1. rhombohedral Ca3Ta3WN7Cl in R3m, #160, far pair: HSE06 (remark: doubtful: it includes the strain energy of another functional's geometry) E_int of the pair (< 0 for attraction) -0.226 eV
2. monoclinic Zr-Sc-Pt-Zn compound ZrSc7Pt4Zn2 in C2/m, #12, close pair: r²SCAN+rVV10 (remark: doubtful: it includes the strain energy of another functional's geometry) E_int of the pair (< 0 for attraction) 0.019 eV
3. Cd5CuZnSTe6 in P1, middle pair: HSE06 (remark: doubtful: it includes the strain energy of another functional's geometry) E_int of the pair (< 0 for attraction) -0.040 eV
4. orthorhombic ZnTa2SO5 in Amm2, #38, close pair: SCAN+rVV10 (remark: doubtful: it includes the strain energy of another functional's geometry) E_int of the pair (< 0 for attraction) -0.850 eV